DFT-LDA run on tetragonal AgAsIn2S2 in No. 119 finished: volume = 24.8 Å³ per atom
r2SCAN meta-GGA run on CaTb5Al3 in P63/mcm finished: volume = 26.7 Å³ per atom